Computed values

| compound | space group | functional | remark | result |
|---|---|---|---|---|
| Ag3BS3 | R3c | r2SCAN meta-GGA | - | magnetic moment 0.00 μB/formula unit |
| tetragonal MoGaO₄ | I4₁md | r2SCAN meta-GGA | other calculations of this phase find no net moment | magnetic moment per formula unit 1.00 μB |
| trigonal V₂SnPtS₈ | P3m1 | r2SCAN0 | another spin order may be lower | total magnetic moment 2.00 μB per formula unit |
| trigonal HfZrVS₆ | P3m1 | r2SCAN meta-GGA | another spin order may be lower | total magnetic moment 1.82 μB/formula unit |
| tetragonal Bi₂O₂Se | I4/mmm | HSE06 hybrid DFT | - | total magnetic moment per formula unit 0.00 μB |
| rhombohedral Cu₃Au₃Ta₂Te₈ | R3m | HSE06 hybrid DFT | - | total magnetic moment per formula unit 0.00 μB |
| Ti3Nb2Sb | P3c1 | r2SCAN meta-GGA | - | magnetic moment 0.00 μB/formula unit |
| YInSe3 | I41/amd | HSE06 hybrid DFT | - | total magnetic moment 0.00 μB per formula unit |
| monoclinic Ba₁₂Pt₅Ag | C2/m | r2SCAN+rVV10 | - | magnetic moment per formula unit 0.00 μB |
| ScWO4 | C2/m | r2SCANh | - | total magnetic moment 0.00 μB per formula unit |
| trigonal RbCrVCl₆ | P312 | r2SCAN+rVV10 | another spin order may be lower | magnetic moment per formula unit 6.00 μB |
| RbZn2PS | I4mm | r2SCAN meta-GGA | - | magnetic moment 0.00 μB per formula unit |